First-principles data

At the DD-RSH-CAM with spin-orbit coupling level, wolframite-type MgWO4 (P2/c) (on the r2SCAN structure) shows a calculated band gap of 6.16 eV. Experimentally, it has a band gap of 4.06 eV (wolframite, direct, optical absorption).